Computed values

monoclinic C₄H₁₆N₂O₈S₂Zn [No. 12] by r²SCAN+rVV10 -> mean electron effective mass 0.73 m_e
1T-hafnium ditelluride by SCAN -> longitudinal speed of sound 2.35 km/s, transverse speed of sound 1.46 km/s, Debye temperature 142 K
orthorhombic Hf₃C₂ [No. 70] by DFT-r2SCAN -> states at Fermi level with spin-orbit coupling 0.28 per eV per atom, cohesive energy with spin-orbit coupling 7.59 eV/atom
orthorhombic Ti₄GeSi₇ [No. 24], neutral Si monovacancy, 8d (0.16, 0.25, 0.62), Si-rich chemical potentials by DFT-r2SCAN -> unrelaxed formation energy 2.41 eV, change of net moment 0.0 μB
monoclinic H₄FeO₂Cl₂ [No. 12], +1.5% axial strain in the [001] direction by DFT-PBEsol -> largest spin moment on one atom 3.538 μB, uniaxial stress, positive in tension 0.520 GPa
monoclinic hafnium oxide [No. 14], complex of a Ti-for-Hf substitution and an O interstitial by DFT-r2SCAN -> transition level above valence band (+2/+1) 0.12 eV, transition level above valence band (+1/0) 0.54 eV, transition level above valence band (0/-2) 1.56 eV, transition level above valence band (-2/-3) 3.64 eV, transition level above valence band (-3/-4) 4.70 eV
rhombohedral Ga₂Ir₃Ti₂ [No. 166] by DFT-r2SCAN -> resistivity times mean free path along worst axis 25.6 ×10⁻¹⁶ Ω m²
tetragonal Ti₄O₅ [No. 87], (001) surface plane, outermost layer Ti₄O₅, subsurface Ti₄O₅ by DFT-r2SCAN -> outer atoms move out from slab middle (Ti) -0.15 Å, outer atoms move out from slab middle (O) 0.10 Å
trigonal NpErSrO₆ [No. 163] by DFT-HSE06 (remark: 4f levels left out) -> computed least direct gap 3.22 eV, computed band gap with spin-orbit coupling 2.86 eV, computed least direct gap with spin-orbit coupling 2.88 eV
orthorhombic BiPd₂Sb [No. 57] by DFT-HSE06 -> computed band gap 0.00 eV
Sr2CuAtO6 [I4/m] by r²SCAN+U -> net magnetic moment 0.00 μB/atom
tetragonal Ni₃CuK₄F₁₂ [No. 139] by r²SCAN+U -> formation energy -2.60 eV/atom
cubic Mn₄LaP₁₂ [No. 204] by DFT-r2SCAN -> unscreened plasma energy of free electrons 1.52 eV, lowest plasmon 21.46 eV, sunlight absorbed by an opaque piece 56 %, daylight through a 10 nm film 24 %, mean interband ε2 from 800 to 2500 nm 16
Ba2YPuO6 [C2/m] by DFT-r2SCAN -> formation energy -3.37 eV/atom
tetragonal Al₂PtCo [No. 123] by DFT-r2SCAN -> electrons per atom (filled shells, Co 3d) 8.0, band centre from the Fermi level (filled shells, Co 3d) -2.13 eV, electrons per atom (filled shells, Pt 5d) 9.1, band centre from the Fermi level (filled shells, Pt 5d) -4.53 eV, electrons per atom (filled shells, Al 3p) 2.3, band centre from the Fermi level (filled shells, Al 3p) -4.82 eV
orthorhombic Al₃Ga₂Ba₃ [No. 63] by DFT-r2SCAN -> electrons per atom (filled shells, Al 3p) 2.5, band centre from the Fermi level (filled shells, Al 3p) -2.04 eV
tetragonal In₂Ni₉Ce [No. 127] by DFT-r2SCAN -> elastic constant (C11) 272 GPa, elastic constant (C12) 108 GPa, elastic constant (C13) 104 GPa, elastic constant (C33) 241 GPa, elastic constant (C44) 55.7 GPa, elastic constant (C66) 85.9 GPa
rhombohedral Al₂Ga₂PAs₃ [No. 160] by BEEF-vdW -> volume 23.1 Å³/atom
monoclinic InAg₃F₇ [No. 8] by r²SCAN+rVV10 -> density 6.17 g/cm³, energy above competing phases 45 meV/atom, cohesive energy 3.47 eV/atom
Cs4Pa3PuS12 [Im-3m] by r²SCAN+rVV10 -> nearest neighbours (Pa–S) 2.62 Å, nearest neighbours (Pu–S) 2.62 Å, nearest neighbours (Cs–S) 3.71 Å
Fe6SnGe [P4/mmm] by LAK -> density of states within about 0.2 eV of the Fermi level 0.360 states/eV per atom, spin polarisation near the Fermi level -19.00 %, largest spin moment on one atom 2.861 μB
orthorhombic CoMn₂Ge [No. 44] by DFT-r2SCAN -> bulk modulus 115 GPa
Sc2O2Se [P63/mmc] by r²SCAN+rVV10 -> formation energy -3.28 eV/atom
monoclinic IrSrBa₃ [No. 9] by r²SCAN+rVV10 -> nearest neighbours (Ba–Ir) 2.87 Å, nearest neighbours (Sr–Ir) 2.94 Å
YIn3Se4 [R-3m], at 300 K by r²SCAN+rVV10 -> median free path (heat carriers) 2.7 nm, median speed (heat carriers) 1.6 km/s, median lifetime (heat carriers) 1.7 ps
cubic VCsN₂ [No. 227] by DFT-r2SCAN -> computed band gap 0.77 eV
non-crystalline HfSiO₄, Ir-for-Hf substitution, arithmetic mean over sites by DFT-HSE06 (remark: this method missed its lab check; a learned potential made the glass) -> vertical level above valence band (charge +1 to 0) 2.79 eV, vertical level below conduction band (charge +1 to 0) 3.15 eV, vertical level above valence band (charge 0 to +1) 0.39 eV, vertical level below conduction band (charge 0 to +1) 5.55 eV, vertical level above valence band (charge 0 to -1) 3.65 eV, vertical level below conduction band (charge 0 to -1) 2.29 eV
tetragonal TiCu₃S₄ [No. 121] by DFT-HSE06 -> computed gap of one spin 2.02 eV
tetragonal SnScLa [No. 139] by DFT-r2SCAN -> absorption of a small sphere in water (400 to 700 nm) 18 μm²/μm³, absorption of a small sphere in water (700 to 1350 nm) 4.5 μm²/μm³
monoclinic NaRb₂BP₂ [No. 12] by r²SCAN+rVV10 -> mean Bader basin volume (Rb) 30.2 Å³, mean Bader basin volume (Na) 10.7 Å³, mean Bader basin volume (B) 19.0 Å³, mean Bader basin volume (P) 40.2 Å³
SmRuGe [Pnma], (201) surface by DFT-r2SCAN -> work function 3.51 eV
orthorhombic Ga₄Zn₃Sc₂ [No. 64] by DFT-r2SCAN -> field gradient Vzz (Sc) 2.69 ×10²¹ V/m², field gradient's asymmetry (Sc) 0.10, quadrupole coupling size (Sc) 14.3 MHz, highest NQR line (Sc) 3.06 MHz